tetragonal AgRh2Sc3 [P4/mmm] by r2SCAN => unit-cell volume 106.1 Å³, number of formula units Z 1
rhombohedral Au6Rb2SiGe [R3m] by r2SCAN => unit-cell volume (hexagonal axes) 721.2 Å³, number of formula units Z 3, volume per atom 24.04 Å³
tetragonal PdCsPSe4 [I4/mcm] by r2SCAN+rVV10 => unit-cell volume 984.5 Å³, number of formula units Z 4
CeCuGe2 [Cmcm] by r2SCAN => unit-cell volume 312.3 Å³, number of formula units Z 4, volume per atom 19.52 Å³
NiS3 [Pmmm] by PBEsol => unit-cell volume (4 atoms) 55.36 Å³
InGa2Sb3 [Imm2] by PBE+D3(BJ) => unit-cell volume (12 atoms) 373.3 Å³, volume per atom 31.11 Å³
orthorhombic ordered ZnSe0.5Te0.5 [Pmn21] by Stillinger-Weber (force field) => unit-cell volume (8 atoms) 204.7 Å³
orthorhombic Ta3C4 [Immm] by r2SCAN (remark: doubtful: the cell's symmetry or starting geometry may have kept it from a lower structure) => unit-cell volume 146.0 Å³, number of formula units Z 2
monoclinic MgZn2Au8 [C2/m] by PET-MAD-S 1.6 (machine-learned potential) => unit-cell volume (Z = 2) 373.9 Å³
ScAl2B2N5 [R3m] by PET-OMat-S (machine-learned potential) => unit-cell volume (hexagonal axes, 30 atoms) 285.6 Å³
tetragonal Ga2CoMn [I4/mmm] by PBEsol => unit-cell volume (Z = 2) 99.20 Å³, volume per atom 12.40 Å³
tetragonal LaSi2NbO8 [I-4m2] by PBE => unit-cell volume 292.2 Å³, number of atoms in the cell 24, volume per atom 12.17 Å³
trigonal Ti6CN [P-31c] by r2SCAN => unit-cell volume (16 atoms) 225.8 Å³
monoclinic BiSb3SeTe5 [Pm] by vdW-DF3-opt2 => unit-cell volume (10 atoms) 321.7 Å³
tetragonal In4PAs2Sb [P-4m2] by PET-OMat-S (machine-learned potential) => unit-cell volume 243.6 Å³, number of formula units Z 1
cubic AlFe2Cr [Fm-3m] by MACE-MPA-0 (machine-learned potential) => unit-cell volume 188.5 Å³, number of formula units Z 4
monoclinic Ni2CoGeSi2 [Pm] by PBEsol => unit-cell volume 140.0 Å³, number of formula units Z 2
MnB4 [Immm] by HISS => unit-cell volume 71.02 Å³, number of atoms in the cell 10, volume per atom 7.102 Å³
tetragonal Al2CoRu [P4/mmm] by r2SCAN => unit-cell volume 49.37 Å³, number of formula units Z 1
tetragonal FeLaCN [P4/nmm] by r2SCAN => unit-cell volume (8 atoms) 97.43 Å³
Sc4InSe6 [Cmcm] by r2SCAN => unit-cell volume 1034 Å³, number of formula units Z 4, volume per atom 23.50 Å³
monoclinic C6H14O5 [C2] by PET-OMat-S+D3(BJ) (machine-learned potential) => unit-cell volume 372.6 Å³, number of formula units Z 2
LiTl3Ga3Bi [P4mm] by PBEsol => unit-cell volume (Z = 1) 187.3 Å³
monoclinic Bi3Al2Ga3Sb2 [C2] by HSE06 => unit-cell volume 616.0 Å³, number of atoms in the cell 20
orthorhombic NiNdGe2 [Cmcm] by r2SCAN => unit-cell volume 296.6 Å³, number of formula units Z 4
rhombohedral Ba3NaS3Br [R3m] by r2SCAN => unit-cell volume (hexagonal axes, 24 atoms) 778.6 Å³
tetragonal MgLaSi [P4/nmm] by r2SCAN => unit-cell volume (Z = 2) 146.2 Å³
orthorhombic CrSiO4 [Cmmm] by PBEsol => unit-cell volume (12 atoms) 103.6 Å³
monoclinic Hf2Pb3O10 [P21/c] by r2SCAN => unit-cell volume (Z = 4) 755.4 Å³
orthorhombic ZnGeO3 (zinc metagermanate) [Ibam] by rigid-ion Morse (force field) => unit-cell volume (40 atoms) 557.7 Å³
orthorhombic ordered Hf1.5Ti0.5Ru [Amm2] by PBEsol => unit-cell volume (12 atoms) 207.1 Å³
monoclinic Bi3AgO6 [P2/m] by LDA => unit-cell volume 149.3 Å³, number of atoms in the cell 10